HSE06 hybrid DFT gives N on C's site next to a vacancy of C in 4H-SiC [P63mc] a transition level above valence band (0/-1) of 2.10 eV and a transition level below conduction band (0/-1) of 1.04 eV.

r2SCAN meta-GGA predicts that a randomly substituted solid solution of Al3RhC3 [R-3m, rhombohedral] (remark: The cell didn't keep the structure that is given, since its atoms moved up to 1.4 Å from their sites, so its values are those of a distorted form) has a mean lengths of the given structures bonds (Al–C) of 2.04 Å and a mean lengths of the given structures bonds (Rh–C) of 2.17 Å.

r2SCAN meta-GGA gives Pd3Sr2O8 [C2/m, monoclinic] (300 K) a cubic forces at classical thermal displacements percent of harmonic of 14, a four phonon percent of heat carrying phonons scattering of 3 and a tunnelling percent of conductivity of 1.

r2SCAN meta-GGA predicts that a (010)-oriented surface of ScSbO4 [Cmmm, orthorhombic] has a surface energy of 0.78 J/m2.

SevenNet-l3i5 (machine-learned potential) predicts that Rb2KTeF [P4/mmm, tetragonal] has a lowest optical phonon at the zone centre (negative if imaginary) of 33.87 cm⁻¹.

HSE06 hybrid DFT predicts that a vacancy of O next to interstitial H in θ-Al2O3 [C2/m] has a binding energy (positive if they attract) (Fermi level at the valence band's top) of -0.61 eV, a binding energy (positive if they attract) (Fermi level at the conduction band's bottom) of -0.03 eV and a binding energy (positive if they attract) (between neutral defects) of 2.00 eV.

r2SCAN+rVV10 gives SnS2/TeO2 bilayer a binding energy of 13.6 meV/Å², a spacing of 3.08 Å and an interface dipole of 0.0371 eV.

HSE06 hybrid DFT gives a neutral vacant Nb site (Va_Nb) in NbSi [P213, cubic] (Si-rich environment, 32 atoms per supercell) (remark: doubtful: it includes the strain energy of another functional's geometry) a defect formation energy of 3.31 eV.

DFT (PBEsol) predicts that Al3InAsSb3 [Cm] (remark: doubtful) has a mean electronic relative permittivity of 12.69 and a long-wavelength refractive index (mean over directions) of 3.562.

r2SCAN+rVV10 gives hexagonal MoS2(0001) with a rhombohedral ZnGeO3(0001) overlayer a work of separation of 0.518 J/m², a shortest distance across of 2.63 Å and an interface dipole of 0.530 eV.

r2SCAN meta-GGA predicts that Cs2H2P2O7 [C2/c, monoclinic] has a vibrational free energy (50 K) of 113 meV/atom, a vibrational free energy (100 K) of 109 meV/atom, a vibrational free energy (200 K) of 96 meV/atom, a vibrational free energy (298 K) of 76 meV/atom, a vibrational free energy (600 K) of -14 meV/atom and a vibrational free energy (1000 K) of -180 meV/atom.

r2SCAN+U gives CrCePb2O6 [P21/c, monoclinic] a field gradient Vzz (Pb) of -13.5 ×10²¹ V/m², a field gradient's asymmetry (Pb) of 0.29, a field gradient Vzz (Cr) of -6.08 ×10²¹ V/m², a field gradient's asymmetry (Cr) of 0.40, a quadrupole coupling size (Cr) of 22.0 MHz and a highest NQR line (Cr) of 11.3 MHz.